Calculated properties

r2SCAN+rVV10 gives Sn8Te7S (space group #160) a cell volume V (hexagonal axes) of 1504 Å³ and a number of formula units Z of 3.